Calculated properties

According to r2SCAN, MnFeIr<sub>6</sub> in #123 has an interband ε2 (0.5 eV) of 177, an interband ε2 (0.75 eV) of 108, an interband ε2 (1 eV) of 64, an interband ε2 (1.25 eV) of 60, an interband ε2 (1.5 eV) of 54 and an interband ε2 (2 eV) of 38. According to r2SCAN, LaIr<sub>4</sub>Si<sub>2</sub> in #136 has an interband ε2 (3 eV) of 16 and an interband ε2 (5 eV) of 8.6. According to r2SCAN, Mn<sub>2</sub>AlC in #160 has an interband ε2 (3 eV) of 15 and an interband ε2 (5 eV) of 14. According to r2SCAN, Ti in #69 has an interband ε2 (0.5 eV) of 65, an interband ε2 (0.75 eV) of 35, an interband ε2 (1 eV) of 28, an interband ε2 (1.25 eV) of 22, an interband ε2 (1.5 eV) of 24 and an interband ε2 (2 eV) of 12. At the r2SCAN level, RbCu<sub>4</sub>P<sub>2</sub> in #166 shows an interband ε2 (3 eV) of 10 and an interband ε2 (5 eV) of 6.1. At the r2SCAN+rVV10 level, Ca2GaBi2 in Cmc21 shows an interband ε2 (0.5 eV) of 1.4, an interband ε2 (0.75 eV) of 4.3, an interband ε2 (1 eV) of 6.0, an interband ε2 (1.25 eV) of 6.4, an interband ε2 (1.5 eV) of 9.9 and an interband ε2 (2 eV) of 18. At the r2SCAN level, AgGa<sub>4</sub> in #63 shows an interband ε2 (3 eV) of 13 and an interband ε2 (5 eV) of 3.6. According to r2SCAN, Ca4Pd2N in I4/mmm has an interband ε2 (3 eV) of 12 and an interband ε2 (5 eV) of 2.4. According to r2SCAN, LaRuPO in P4/nmm has an interband ε2 (3 eV) of 7.3 and an interband ε2 (5 eV) of 5.2. According to r2SCAN, Sc<sub>4</sub>Ni<sub>3</sub>Cu in #123 has an interband ε2 (3 eV) of 10 and an interband ε2 (5 eV) of 9.0. According to r2SCAN, Ca<sub>2</sub>Rh<sub>3</sub>PdAs<sub>4</sub> in #115 has an interband ε2 (0.5 eV) of 66, an interband ε2 (0.75 eV) of 44, an interband ε2 (1 eV) of 25, an interband ε2 (1.25 eV) of 29, an interband ε2 (1.5 eV) of 18 and an interband ε2 (2 eV) of 8.4. According to r2SCAN, SrMgPt in #189 has an interband ε2 (3 eV) of 7.0 and an interband ε2 (5 eV) of 3.5.